Compound & Symmetry & Method & Unit cell volume (6 atoms) [Å³] \\
\hline
InGeBi & Cm, No. 8 & LDA & 147.1 \\